Simulation summary

Calculations on AlSiP (space group Cm) with r2SCAN yield a mean electronic relative permittivity of 9.039 and a long-wavelength refractive index (mean over directions) of 3.006.
With PBEsol, we obtain for PbIn2CaIBr5 (space group P1) a mean electronic relative permittivity of 4.660 and a long-wavelength refractive index (mean over directions) of 2.159.
Calculations on CaCu2SiO4 (space group I-42m) with r2SCAN (remark: doubtful) yield a mean electronic relative permittivity of 4.288 and a long-wavelength refractive index (mean over directions) of 2.071.
With PBEsol+D3(BJ), we obtain for BSiPN4 (space group R3) (+4.5% biaxial strain in the (10-10) plane) a mean electronic relative permittivity of 3.897 and a long-wavelength refractive index (mean over directions) of 1.974.
Calculations on ZnCaRb2F6 (space group Fm-3m) (on the lattice of Rb2CaCdF6) with AK13 yield a mean electronic relative permittivity of 1.981, a long-wavelength refractive index (mean over directions) of 1.407 and a birefringence (extraordinary less ordinary index) of 0.000.
Calculations on VGa3O7 (space group R3m) with PBEsol+U yield a mean electronic relative permittivity of 4.129, a long-wavelength refractive index (mean over directions) of 2.032 and a birefringence (extraordinary less ordinary index) of -0.010.
With r²SCAN+D3(BJ)-ATM, we obtain for Na2KRbS2 (space group P4mm) a mean electronic relative permittivity of 3.284, a long-wavelength refractive index (mean over directions) of 1.812 and a birefringence (extraordinary less ordinary index) of 0.007.
Calculations on PbSbO2Br (space group Cmcm) with r2SCAN yield a mean electronic relative permittivity of 5.539 and a long-wavelength refractive index (mean over directions) of 2.354.